1. CaZnSiO4 (space group Pnma), ion: Mn2+: r2SCAN+U, scaled to measurement Mn²⁺ luminescence energy from r2SCAN+U 1.86 eV
2. Ca₂SiO₄ (C2S) (space group R3̄): r2SCAN+U, scaled to measurement Mn²⁺ luminescence energy from r2SCAN+U 1.93 eV
3. Li₂CaZrF₈ (space group I4̄): r2SCAN+U, scaled to measurement Mn²⁺ luminescence energy from r2SCAN+U 2.53 eV
4. Sr₅O₂(AsO₃)(AsO₄) (space group P2₁), ion: Mn2+: r2SCAN+U, scaled to measurement Mn²⁺ luminescence energy from r2SCAN+U 1.93 eV
5. CdI2-type magnesium diiodide: r2SCAN+U, scaled to measurement Mn²⁺ luminescence energy from r2SCAN+U 1.84 eV